Simulation summary

[r2SCAN meta-GGA] BaSiP2O8 [C2/m] (remark: without LO-TO splitting): top optical phonon = 1215 cm⁻¹
[DFT (PBEsol)] cubic FeLaF6 [Fm-3m]: calculated band gap = 1.47 eV
[r2SCAN+rVV10] triclinic C15H24N2O4 [P1]: electrons per atom (filled shells, C 2p) = 2.8, band centre from the valence band top (filled shells, C 2p) = -4.37 eV, electrons per atom (filled shells, H 1s) = 0.6, band centre from the valence band top (filled shells, H 1s) = -5.17 eV, electrons per atom (filled shells, O 2p) = 4.7, band centre from the valence band top (filled shells, O 2p) = -2.60 eV
[r2SCAN with HSE06 band edges] triclinic Mo2Ag2O7 [P-1], F-on-O substitution (FO), 2i position, fractional coordinates 0.17, 0.05, 0.67 (remark: further charges may be stable): transition level above valence band (+1/0) = 2.10 eV, transition level below conduction band (+1/0) = 0.99 eV
[HSE06 hybrid DFT] Fe2PoCl8 [C2/m]: sizes of the largest moments within atomic spheres (Fe) = 3.43 μB
[r2SCAN meta-GGA] YCo2Si [Cmcm], (010) surface, ending in Si over 2 Co: work function = 4.84 eV
[HSE06 hybrid DFT] trigonal Ag2TlRbTe2 [P-3m1]: energy of formation = -0.54 eV per atom
[r2SCAN+rVV10] C2H8Li2N10O3 [P-1]: electron mass within layers = 7.8 m_e, electron density of states mass = 6.0 m_e, effective density of conduction states at 300 K = 3.7e+20 per cm³, distance to the next conduction band = 0.12 eV, hole mass = 17 m_e, hole mass within layers = 18 m_e
[TASK] monoclinic LiNa2N9 [C2/m]: calculated band gap = 5.18 eV
[r2SCAN meta-GGA] monoclinic Rb2HF6B [Cm]: mean electron mass = 0.56 electron masses
[r2SCAN+rVV10 shifted to the HSE06 gap] monoclinic NpU2Rb3Se6 [C2/m]: refractive index at long wavelengths = 2.54, electronic permittivity = 6.43, refractive index at 589 nm = 2.06, birefringence at long wavelengths = 0.464, birefringence at 589 nm = 0.275, onset of direct absorption at 1 per μm = 1.23 eV
[r2SCAN meta-GGA] AlB2-type ZrB2 [P6/mmm]: compliances at 0 K (S11 + S12) = 1.81 1/TPa, compliances at 0 K (S13) = -0.49 1/TPa, compliances at 0 K (S33) = 2.58 1/TPa
[r2SCAN meta-GGA] KLi2SbS4 [I-42m]: energy above hull = 0.0 meV/atom, cohesive energy = 3.33 eV/atom, density = 2.62 g/cm³, formation energy with spin-orbit coupling = -1.027 eV/atom
[r2SCAN+rVV10] GeBr2Cl2 [F-43m]: density = 3.14 g/cm³, energy above competing phases = 24 meV/atom, cohesive energy = 2.82 eV/atom
[PET-OMAD-S (machine-learned potential)] Ti2IrPtGe2 [P-4m2]: volume = 17.2 Å³ per atom
[r2SCAN+U] monoclinic NiGe2SiO7 [P21] (remark: the magnetic order is undecided): net moment = 0.18 μB per atom
[r2SCAN meta-GGA] NiAs-type MnSe, calculated at 300 K: cubic forces at classical thermal displacements percent of harmonic = 21, four phonon percent of heat carrying phonons scattering = 16, tunnelling percent of conductivity = 8
[r2SCAN with HSE06 band edges] triclinic Pr5Si2O17Se3F [P-1], P-on-Si substitution (PSi), 2i position, fractional coordinates 0.12, 0.72, 0.38: emission width at 300 K (hole capture at charge 0) = 0.88 eV
[r2SCAN+rVV10] KRaP [Pnma]: energy of formation = -0.79 eV per atom
[r2SCAN+rVV10 shifted to the HSE06 gap] monoclinic C4H14Br2N2O [C2/c]: onset of direct absorption at 1 per μm = 6.09 eV, calculated onset above band gap = 0.05 eV, onset of direct absorption at 10 per μm = 6.43 eV, direct absorption at 589 nm = 0.00 per μm, efficiency of an ideal solar cell 0.5 μm thick by direct absorption = 0.0 %
[r2SCAN+rVV10] triclinic C13H7Cl3O3 [P-1]: mean Bader charge (C) = 0.26 e, mean Bader charge (H) = 0.08 e, mean Bader charge (O) = -1.17 e, mean Bader charge (Cl) = -0.15 e
[r2SCAN meta-GGA] tetragonal AgLaSb2 [P4/nmm]: highest phonon energy = 19 meV
[r2SCAN meta-GGA] Ba2AgSn7 [P-4m2]: reflectance (450 nm) = 59 %, reflectance (550 nm) = 60 %, reflectance (633 nm) = 62 %, reflectance (650 nm) = 62 %
[r2SCAN meta-GGA] tetragonal GaCu2AgS4 [I-42m]: nearest neighbours (Cu–S) = 2.27 Å, nearest neighbours (Ga–S) = 2.28 Å, nearest neighbours (Ag–S) = 2.48 Å